Computed values

Within r2SCAN meta-GGA, Sr3V2O3S4 (P63) is found to have an isochoric heat capacity (50 K) of 68 J/(mol K), an isochoric heat capacity (100 K) of 151 J/(mol K), an isochoric heat capacity (200 K) of 227 J/(mol K), an isochoric heat capacity (298 K) of 257 J/(mol K), an isochoric heat capacity (600 K) of 286 J/(mol K) and an isochoric heat capacity (1000 K) of 294 J/(mol K).